Simulation summary

formula	symmetry	functional	result
orthorhombic KPd2Pb	Pmmn, No. 59	r²SCAN	cell volume V (Z = 2) 216.1 Å³
tetragonal Ir4Ru5Ni	P4/mmm, No. 123	r²SCAN	cell volume V 135.7 Å³; number of atoms in the cell 10